First-principles data

We ran MACE-MPA-0 (machine-learned potential) on cubic SrNbO3 and found that its formation energy is -2.91 eV/atom.
When I on O's site in amorphous Ga2O3 (mean over sites, Fermi level at the valence band's top, against solid I2 and O2 molecules) is calculated with r2SCAN meta-GGA (remark: the same calculation in HSE06 failed its lab check; a learned potential made the glass; only 2 of 6 sites gave a value), the formation energy (charge 0) is 5.90 eV.
When wadeite-type K2TiSi3O9 is calculated with r2SCAN meta-GGA, the energy above hull is 0.0 meV/atom, the cohesive energy is 6.03 eV/atom and the density is 2.97 g/cm³.
When S on O's site in Y6SeO12 in R-3 (site 18f at 0.04 0.18 0.89, in equilibrium with the phases into which the crystal would decompose) is calculated with r2SCAN with HSE06 band edges (remark: further charges may be stable), the formation energy with Fermi level in mid gap is 7.97 eV.
When Pt2RhAl in P4/mmm is calculated with HSE06 hybrid DFT, the volume is 14.2 Å³/atom.
We ran HSE06 + SOC on electrons in the conduction band of Ba7 F8 In2 Se6 in #12 and found that its Seebeck coefficient at 900 K (doping 1e+18 per cm³) is -559 μV/K, its Seebeck coefficient at 900 K (doping 1e+19 per cm³) is -362 μV/K and its Seebeck coefficient at 900 K (doping 1e+20 per cm³) is -170 μV/K.
We ran r2SCAN+rVV10 on Co1 Sb2 Ti1 Zn1 in #6 and found that its density is 6.89 g/cm³, its energy above competing phases is 53 meV/atom, its cohesive energy is 3.81 eV/atom and its states at Fermi level is 0.09 per eV per atom.
When Cl6 Cu1 Rb1 Ru1 in #5 is calculated with HSE06 hybrid DFT, the sizes of the largest moments within atomic spheres (Ru) is 0.74 μB and the sizes of the largest moments within atomic spheres (Cu) is 0.67 μB.
We ran r2SCAN meta-GGA on In4 Mg1 Ru1 in #140 and found that its volume is 21.7 Å³/atom.
When the neutral Cu interstitial (Cu_i) in Cd10 S1 Se5 Te4 in #1 (40-atom supercell, elemental reference states) is calculated with DFT (PBEsol), the formation energy is 1.44 eV.
We ran r2SCAN+rVV10 on C8H6ClN3O in #2 and found that its elastic constant (C11) is 30.9 GPa, its elastic constant (C12) is 7.5 GPa, its elastic constant (C13) is 11.9 GPa, its elastic constant (C22) is 17.9 GPa, its elastic constant (C23) is 6.4 GPa and its elastic constant (C33) is 47.3 GPa.
We ran r2SCAN+rVV10 on ZnIn2Se3S in P1 (at 300 K) and found that its frequency below which heat is carried in 100 nm grains (50%) is 42 cm-1 and its frequency below which heat is carried in 100 nm grains (90%) is 77 cm-1.
When Al2 Ge2 O7 in #14 is calculated with r2SCAN meta-GGA, the electrons per atom (filled shells, O 2p) is 5.1 and the band centre from the valence band top (filled shells, O 2p) is -2.65 eV.
When Na2InGaS4 in I-4 is calculated with optB88-vdW, the hole mass (harmonic mean over directions) is 0.659 m_e.
When Ca1 Ga2 Pt2 Zr1 in #164 is calculated with r2SCAN meta-GGA, the plasma frequency is 4.36 eV, the rms Fermi velocity is 5.18 ×10⁵ m/s, the resistivity times mean free path is 14.7 ×10⁻¹⁶ Ω m², the lowest plasma frequency is 3.98 eV, the highest plasma frequency is 4.54 eV and the resistivity times mean free path along best axis is 14.5 ×10⁻¹⁶ Ω m².
When Ca1 Cl1 H1 O1 in #186 is calculated with r2SCAN meta-GGA, the volume is 15.9 Å³/atom.